DFT results

Task: estimate the r2SCAN+rVV10 result for La4AgSe2S in P2/m.
Answer: unscreened plasma energy of free electrons 2.63 eV, least unscreened plasma energy over polarisations 2.39 eV, lowest plasmon 2.19 eV, width of clear window above plasmon 0.00 eV, plasmonic quality −ε1/ε2 at 633 nm 0.81 and sunlight absorbed by an opaque piece 51 %

Task: estimate the DFT (r2SCAN) result for La2AuGa in P21/m.
Answer: plasma frequency 2.37 eV, rms Fermi velocity 2.90 ×10⁵ m/s, resistivity times mean free path 28.1 ×10⁻¹⁶ Ω m², lowest plasma frequency 2.10 eV, highest plasma frequency 2.80 eV and resistivity times mean free path along best axis 21.2 ×10⁻¹⁶ Ω m²